Crystal  Method  Remark  Result
crystalline TiZrN2 deposited on amorphous Al2O3, interfacial oxygen 2 nm⁻²  r²SCAN  a learned potential made the glass; this method failed its lab check  effective work function 4.303 eV
largely disordered HfLu deposited on amorphous HfO2  r²SCAN  a learned potential made the glass; this method failed its lab check  effective work function 3.425 eV
FePb deposited on amorphous SiO2  r²SCAN  a learned potential made the glass  effective work function 4.006 eV; work function of the separated electrode 3.933 eV; ideal work of separation with unrelaxed surfaces 0.067 J m⁻²
crystalline MoVC2 deposited on amorphous HfO2, interfacial oxygen 4.5 nm⁻²  r²SCAN  a learned potential made the glass; this method failed its lab check  effective work function 4.414 eV